PET-OMAD-S (machine-learned potential) predicts that tetragonal Mg₂PtSrSi (I4mm) has a formation enthalpy of -0.6 eV per atom.